Simulation summary

* SrGdMo2O6 [P21]: r2SCAN+U total magnetic moment per atom 0.00 μB/atom
* Mg3CdS4 [Pmn21]: DFT (r2SCAN) formation enthalpy -1.44 eV/atom
* cobalt nickel nitride (CoNi3N) [Pm-3m]: DFT (r2SCAN) transport spin polarization -14 %, minimum plasma energy ħω_p over all directions 4.06 eV, ωp (maximum over directions) 4.06 eV, bulk resistivity times mean free path, ρ0λ 8.7 10⁻¹⁶ Ω m², ρ × λ (best axis) 8.7 10⁻¹⁶ Ω m², product of bulk resistivity and mean free path along the least favourable axis 8.7 10⁻¹⁶ Ω m²
* GeSi3 [P3m1], biaxial ε∥ = -1%, (0001) plane: DFT (r2SCAN) computed minimum direct band gap 1.169 eV
* thallium yttrium selenide (TlYSe2) [I4/mcm]: DFT (r2SCAN) formation enthalpy -1.37 eV/atom
* indium aluminum nitride (InAl2N3) [I-4m2]: DFT (LDA) mean atomic volume 11.6 Å³ per atom
* magnesium scandium chloride (Mg2ScCl7) [C2/m]: r2SCAN+rVV10 total magnetic moment per atom 0.00 μB/atom
* MgZn2Se3 [I-4m2]: DFT (PBEsol) incompressibility 59 GPa
* GeSi2N4 [P2_1/m], (010) facet, film 4.4 angstroms in thickness: WC valence band maximum below the vacuum level 5.83 eV
* Y4Se3S3 [R32]: DFT (r2SCAN) computed minimum vertical gap between the valence and conduction bands 2.72 eV
* ZnTe, doped with 10^18.82 cm⁻³ P, grown at 850 °C with anion share 0.55: HSE (33% exact exchange) with PBEsol spin-orbit shift thermal ionisation energy of the acceptor 0.0447 eV
* HfZrGeSi [P4/mmm]: DFT (r2SCAN) lowest Γ-point phonon frequency excluding acoustic modes (imaginary reported as negative) 92.08 cm⁻¹, ab-plane electron-phonon resistivity at room temperature 33.03 uOhm cm, phonon contribution to the c-axis resistivity at room temperature 33.38 uOhm cm, e-ph coupling constant 0.204, average distance an electron travels between collisions at room temperature 13.29 nm
* Cu3Au-type HfRh3, spin-restricted: DFT (r2SCAN) computed band-gap energy 0.00 eV [measured: HfRh3 (Cu3Au type, Pm-3m): band gap = 0 eV (a metal, no gap)]
* scandium aluminum nitride (ScAl2N3) [I-4m2]: hybrid DFT (HSE06) computed band-gap energy 3.69 eV
* NbSbS2 [P6_3/mmc]: vdW-DF-cx mean atomic volume 20.5 Å³ per atom
* Li4Sb2S5 [C2/m]: DFT (r2SCAN) mean atomic volume 21.1 Å³ per atom